Computed values

## rhombohedral ordered Sc$_{0.5}$In$_{0.5}$N (R$\bar{3}$m)
MACE-MPA-0+D3(BJ) (machine-learned potential) results
cell volume (hexagonal axes, 12 atoms): 142.0 Å³
volume per atom: 11.83 Å³

## rucklidgeite (PbBi$_2$Te$_4$)
r²SCAN+rVV10 results
cell volume (hexagonal axes, Z = 3): 726.8 Å³

## tetragonal BaPd$_2$Ag$_4$ (I4/mmm)
SevenNet-l3i5 (machine-learned potential) results
cell volume (14 atoms): 291.2 Å³

## hexagonal WNbC$_2$ (P$\bar{6}$m2)
r2SCAN meta-GGA results
cell volume: 43.84 Å³
number of formula units Z: 1